Task: estimate the r2SCAN result for triclinic La4CoZn [P-1].
Answer: energy above hull (E_hull) 50 meV atom⁻¹, cohesive energy Ec 3.75 eV/atom, DOS(EF) 0.90 per eV per atom, bare electronic specific heat coefficient γ 12.72 mJ/(mol K²) and density 6.46 g/cm³

Task: estimate the r2SCAN+U result for tetragonal MgFeCrO4 [P4_122].
Answer: isochoric heat capacity CV at T = 50 K 7.0 J/(mol K), isochoric heat capacity CV at T = 100 K 34.3 J/(mol K), isochoric heat capacity CV at T = 200 K 93.1 J/(mol K), isochoric heat capacity CV at T = 298 K 126.7 J/(mol K), isochoric heat capacity CV at T = 600 K 160.3 J/(mol K) and isochoric heat capacity CV at T = 1000 K 169.4 J/(mol K)

Q: What does r2SCAN, quasi-harmonic to first order, at constant pressure, with the electrons' part, if any give for orthorhombic ThTaN3 [Pnma]?
A: The CP (r²SCAN, T = 300 K) is 101.0 J/(mol K).

Q: What does r2SCAN give for Ba3CaMg [Pm-3m]?
A: The energy above hull (E_hull) is 75 meV atom⁻¹, the cohesive energy Ec is 1.95 eV/atom, the DOS(EF) is 0.97 per eV per atom, the bare electronic specific heat coefficient γ is 11.40 mJ/(mol K²) and the density is 3.05 g/cm³.

Q: What does r2SCAN give for orthorhombic MgNi6Ga6 [Immm]?
A: The energy above hull (E_hull) is 37 meV atom⁻¹, the cohesive energy Ec is 3.95 eV/atom, the DOS(EF) is 0.47 per eV per atom, the bare electronic specific heat coefficient γ is 14.4 mJ/(mol K²) and the density is 7.78 g/cm³.

Q: What does r2SCAN, harmonic, at constant volume give for ScNbP [Pnma]?
A: The molar heat capacity at constant volume at 298 K (harmonic, r²SCAN) is 66.3 J/(mol K).

Task: estimate the r2SCAN result for orthorhombic Pd14CuAl [Amm2].
Answer: energy above hull (E_hull) 32 meV atom⁻¹, cohesive energy Ec 4.21 eV/atom, DOS(EF) 1.10 per eV per atom, bare electronic specific heat coefficient γ 41.6 mJ/(mol K²) and density 11.18 g/cm³

Q: What does r2SCAN give for Ti4Nb3Pd [Pmmm]?
A: The energy above hull (E_hull) is 66 meV atom⁻¹, the cohesive energy Ec is 5.37 eV/atom, the DOS(EF) is 1.33 per eV per atom, the bare electronic specific heat coefficient γ is 25.04 mJ/(mol K²) and the density is 7.08 g/cm³.

Q: What does r2SCAN give for Zr3Ru2Cu [P4/mmm]?
A: The energy above hull (E_hull) is 26 meV atom⁻¹, the cohesive energy Ec is 6.10 eV/atom, the DOS(EF) is 0.55 per eV per atom, the bare electronic specific heat coefficient γ is 7.80 mJ/(mol K²) and the density is 8.62 g/cm³.

Q: What does r2SCAN, harmonic give for Ti2Fe2Ir2ZnSi [R-3m] (element: Zn)?
A: The upper-to-lower edge frequency ratio of the lowest phonon band gap (r2SCAN, 1 if no gap) is 1.09, the r2SCAN ZPE is 42.7 meV atom⁻¹, the entropy of lattice vibrations at 298 K at the r2SCAN level is 204.8 J/(mol K), the Zn phonon band center from r2SCAN is 206 cm^-1, the mean force constant of Zn (r2SCAN) is 174 N/m and the r2SCAN rms vibrational amplitude of Zn per Cartesian direction at 0 K is 0.0373 Å.

Task: estimate the PBEsol+DMFT result for the (110) face of tetragonal CoAg3Zn4 [P4/mmm] (4.0 Å film).
Answer: Sommerfeld coefficient 40.784 mJ/(mol K²)

Q: What does PBEsol+DMFT give for hexagonal FePtSi [P6_3/mmc] (on the lattice of FeNiSi)?
A: The Sommerfeld coefficient is 11.463 mJ/(mol K²).

Task: estimate the r2SCAN result for orthorhombic Sc3GeN [Cmcm].
Answer: energy above hull (E_hull) 69 meV atom⁻¹, cohesive energy Ec 5.45 eV/atom, DOS(EF) 0.62 per eV per atom, bare electronic specific heat coefficient γ 7.30 mJ/(mol K²) and density 4.40 g/cm³

Task: estimate the r2SCAN result for monoclinic Sr3Ir2Ge4 [C2/m].
Answer: energy above hull (E_hull) 58 meV atom⁻¹, cohesive energy Ec 4.57 eV/atom, DOS(EF) 0.51 per eV per atom, bare electronic specific heat coefficient γ 10.80 mJ/(mol K²), density 7.48 g/cm³ and SOC-corrected formation energy -0.655 eV/atom

Task: estimate the r2SCAN result for tetragonal RhPd2Cu9 [P4/mmm].
Answer: energy above hull (E_hull) 18 meV atom⁻¹, cohesive energy Ec 4.11 eV/atom, DOS(EF) 0.51 per eV per atom, bare electronic specific heat coefficient γ 14.5 mJ/(mol K²) and density 9.98 g/cm³

Q: What does r2SCAN give for trigonal MgTa2O6 [P321]?
A: The vibrational entropy S_vib at T = 50 K is 8.1 J/(mol K), the vibrational entropy S_vib at T = 100 K is 32.4 J/(mol K), the vibrational entropy S_vib at T = 200 K is 94.5 J/(mol K), the vibrational entropy S_vib at T = 298 K is 153.0 J/(mol K), the vibrational entropy S_vib at T = 600 K is 284.4 J/(mol K) and the vibrational entropy S_vib at T = 1000 K is 393.3 J/(mol K).